Crystal	Space group	Method	Remark	Magnetic moment per formula unit [μB]
Ba₃O₉Pu₂Sc	#156	r2SCAN+U	-	1.00
F₃LiV	#14	r2SCAN+rVV10	-	0.00
BiCoO₆SbSr	#146	r2SCAN+U	-	0.00
AuNbSe₄	#2	r2SCAN+rVV10	-	0.00
ilmenite-type CaO₃Sn	-	HSE06 hybrid DFT	-	0.00
As₄CdO₁₂Pd	#162	r2SCAN meta-GGA	-	0.00
AlPS₄	#82	r2SCAN meta-GGA	-	0.00
NaMnTlO3	Fddd	r2SCAN meta-GGA	-	0.00
MgY₆Zn	#139	r2SCAN meta-GGA	-	0.00
AsNiTa₂	#11	r2SCAN meta-GGA	-	0.00
TiCu2	P63/mmc	DFT (PBEsol)	another spin order may be lower	1.29
Ba₄F₂Fe₃GaLa₂O₁₂	#51	r2SCAN+U	the magnetic order is undecided	0.00
Na2Y2PaS6	C2/m	r2SCAN+rVV10	-	1.00
BaCrO₃	#62	r2SCAN meta-GGA	the magnetic order is undecided	2.0
NbO₆V₂	#4	r2SCAN+U	-	3.00
1T-TaS2	P-3m1	vdW-DF-cx	-	0.00